Calculated properties

Calculations on TmPdAs (thulium palladium arsenide) (space group Pnma) with r²SCAN (remark: metallic, and in good metals electrons carry most of the heat) yield a bulk over shear modulus of 2.11, a longitudinal sound speed of 4.35 km/s, a transverse sound speed of 2.34 km/s, a mean sound speed of 2.62 km/s, a Debye temperature of 294 K and a minimum lattice thermal conductivity of 0.72 W/(m K). Calculations on NaHgS (sodium mercury sulfide) (space group C2/m) with GGA-PBEsol yield a static dielectric constant of 10.7. Calculations on the (10-11) surface of Au4InGa2 (space group R-3m) (10.9 Å film) with r²SCAN+SOC yield a work function of 4.55 eV. Calculations on TiPdGe (titanium palladium germanide) (space group Pnma) (at 20 GPa) with GGA-PBEsol yield a density of states within about 0.4 eV of the Fermi level of 0.393 states/eV per atom. With r²SCAN, we obtain for ScZnGaSi (scandium zinc gallium silicide) (space group Pmmm) a quadrupole coupling size (Zn) of 7.20 MHz, a highest NQR line (Zn) of 2.07 MHz, a field gradient Vzz (Ga) of 6.21 ×10²¹ V/m², a field gradient's asymmetry (Ga) of 0.91, a quadrupole coupling size (Ga) of 25.7 MHz and a highest NQR line (Ga) of 14.5 MHz. As measured, SrRuO3 (orthorhombic, Pnma) has a density of 6.484 g/cm³. Calculations on SrRuO3 (space group P63/mmc) with r²SCAN yield a density of 6.337 g/cm³, a mean distance to the nearest neighbour of 2.121 Å, a lattice constant a of 5.586 Å, a lattice constant c of 13.77 Å and a mean distance from the Sr site to its 12 nearest neighbours of 2.804 Å. Calculations on Ba2Pd5Sb4 (barium palladium antimonide) (space group Fmmm) with r²SCAN+rVV10 yield a permittivity at 633 nm (ε1) of 0.82 and a permittivity at 633 nm (ε2) of 13. Calculations on potassium replacing barium in BaAl(BO3)F2 (space group P-62c) (in the growth that favours it most) with r²SCAN with HSE06 band edges (remark: further charges may be stable) yield a formation energy with Fermi level at valence band top (charge 0) of 1.94 eV and a formation energy with Fermi level at valence band top (charge -1) of 3.68 eV.